DFT results

r2SCAN gives TlAgHfS3 (P21/m) an electron mass (along b) of 0.57 m_e, an electron mass (at 4° from the normal to the bc plane) of 1.2 m_e and an electron mass (at 4° from c) of 4.2 m_e.
r2SCAN predicts that HfMn2S4 (P4_122) has an electron mass (in the ab plane) of 0.42 m_e and an electron mass (along c) of 0.38 m_e.
r2SCAN gives RbLaPdO3 (C2/m) an electron mass (along b) of 0.18 m_e, an electron mass (at 2° from a) of 2.7 m_e and an electron mass (at 2° from the normal to the ab plane) of 32 m_e.
r2SCAN+rVV10 predicts that Cs4AuCl3 (Cmmm) has an electron mass (along c) of 0.57 m_e, an electron mass (along a) of 0.61 m_e and an electron mass (along b) of 2.6 m_e.
r2SCAN+rVV10 gives PtSeS (P3m1) an electron mass (in the ab plane) of 0.30 m_e and an electron mass (along c) of 0.27 m_e.
r2SCAN+U gives Co2V2O11Se2 (P2_1/m) an electron mass (along b) of 1.1 m_e and an electron mass (along a) of 3.6 m_e.
r2SCAN+rVV10 predicts that Ba2H2Se (P-3m1) has an electron mass (in the ab plane) of 0.74 m_e and an electron mass (along c) of 0.62 m_e.
r2SCAN gives YSi4B18C (C2/m) an electron mass (at 13° from the normal to the ab plane) of 0.48 m_e, an electron mass (along b) of 0.51 m_e and an electron mass (at 13° from a) of 0.95 m_e.
r2SCAN gives Rb2Sb4O11 (C2/m) an electron mass (at 18° from [101]) of 0.36 m_e, an electron mass (along b) of 0.38 m_e and an electron mass (at 31° from [10−1]) of 0.46 m_e.
r2SCAN+rVV10 gives CoK6Se4 (P6_3mc) an electron mass (in the ab plane) of 5.2 m_e and an electron mass (along c) of 1.9 m_e.
r2SCAN+U gives CoMgGe2O6 (P-1) an electron mass (at 13° from a) of 0.35 m_e, an electron mass (at 19° from the normal to the ac plane) of 0.38 m_e and an electron mass (at 12° from the normal to the ab plane) of 0.39 m_e.
r2SCAN+rVV10 predicts that AgLi2SbSe4 (I-4) has an electron mass (in the ab plane) of 0.46 m_e and an electron mass (along c) of 0.64 m_e.
r2SCAN predicts that Zn2SeO3F2 (Pnma) has an electron mass (along a) of 2.1 m_e, an electron mass (along b) of 3.0 m_e and an electron mass (along c) of 4.9 m_e.
r2SCAN predicts that TiPbSr2O6 (P2_1/c) has an electron mass (at 6° from the normal to the ab plane) of 0.46 m_e, an electron mass (along b) of 0.50 m_e and an electron mass (at 6° from a) of 0.53 m_e.
r2SCAN gives Y4CaS7 (Cm) an electron mass (along b) of 0.36 m_e, an electron mass (at 2° from a) of 0.77 m_e and an electron mass (at 2° from the normal to the ab plane) of 1.9 m_e.
r2SCAN gives Ca3(SO4)3·2H2O (C2) an electron mass (along c) of 0.55 m_e, an electron mass (along b) of 0.58 m_e and an electron mass (along a) of 0.59 m_e.
r2SCAN+rVV10 predicts that C10H10N2O2 (P2_1/c) has an electron mass (along b) of 4.7 m_e and an electron mass (along c) of 6.2 m_e.
r2SCAN gives Cs2HgF4 (I4/mmm) an electron mass (in the ab plane) of 0.60 m_e and an electron mass (along c) of 0.77 m_e.
r2SCAN+rVV10 gives SmNd2Rb3Te6 (C2/m) an electron mass (along b) of 0.42 m_e, an electron mass (along a) of 0.42 m_e and an electron mass (normal to the ab plane) of 0.72 m_e.
r2SCAN+rVV10 gives NpHgAgCl6 (P312) an electron mass (in the ab plane) of 0.52 m_e and an electron mass (along c) of 0.40 m_e.
r2SCAN+rVV10 gives BiMg3Sb (P-1) an electron mass (at 5° from a) of 0.27 m_e, an electron mass (at 5° from c) of 0.31 m_e and an electron mass (at 2° from the normal to the ac plane) of 0.79 m_e.
r2SCAN+rVV10 predicts that TmKSe2 (R-3m) has an electron mass (in the ab plane) of 0.44 m_e and an electron mass (along c) of 0.70 m_e.
r2SCAN+rVV10 gives zero-dimensional perovskite tetracesium lead hexabromide an electron mass (in the ab plane) of 1.3 m_e and an electron mass (along c) of 1.3 m_e.
r2SCAN gives CdTiSiO5 (C2/c) an electron mass (along [10−1]) of 0.79 m_e, an electron mass (at 6° from [101]) of 1.1 m_e and an electron mass (along b) of 1.2 m_e.